Simulation summary

TiNiIn₅ in #123 by PBEsol+DMFT => electronic specific heat coefficient 12.054 mJ/(mol K²)
FeB-type titanium monosilicide (TiSi) by PBEsol+DMFT => electronic specific heat coefficient 1.350 mJ/(mol K²)
Ni₃Sb in #221 by PBEsol+DMFT => electronic specific heat coefficient 15.964 mJ/(mol K²)
Fe₂Zn₂Ge in #164 by PBEsol+DMFT => electronic specific heat coefficient 92.65 mJ/(mol K²)
NbS (niobium monosulfide) in #187, +1.5% uniaxial deformation along [11̄00] by PBEsol+DMFT => electronic specific heat coefficient 3.754 mJ/(mol K²)
Sr₂TiNbO₆ in #87 by PBEsol+DMFT => electronic specific heat coefficient 8.23 mJ/(mol K²)
Ti2ZnAl in P4/mmm, (110) surface, 3.9 Å film by PBEsol+DMFT => electronic specific heat coefficient 50.60 mJ/(mol K²)
AgNi₄Sn in #216 by PBEsol+DMFT => electronic specific heat coefficient 26.694 mJ/(mol K²)
Co2CuAl4 in I4/mmm by PBEsol+DMFT => electronic specific heat coefficient 14.105 mJ/(mol K²)
CaTi₂In₄ in #139 by PBEsol+DMFT => electronic specific heat coefficient 21.392 mJ/(mol K²)
NbPt₃ in #221, -1.5% uniaxial deformation along [001] by PBEsol+DMFT => electronic specific heat coefficient 17.336 mJ/(mol K²)
Co₂Ni₃Cu₂ in #107, (100)-oriented surface, 6.1 Å thin film by PBEsol+DMFT => electronic specific heat coefficient 174.23 mJ/(mol K²)
SrRhSn in #129, (100)-oriented surface, 6.7 Å thin film by PBEsol+DMFT => electronic specific heat coefficient 3.354 mJ/(mol K²)
Hf2NbVN4 in Cm, (010) surface, 4.7 Å film by PBEsol+DMFT => electronic specific heat coefficient 16.976 mJ/(mol K²)
CoNi in #62 by PBEsol+DMFT => electronic specific heat coefficient 52.14 mJ/(mol K²)
ZrVS₃Se in #6 by PBEsol+DMFT => electronic specific heat coefficient 25.866 mJ/(mol K²)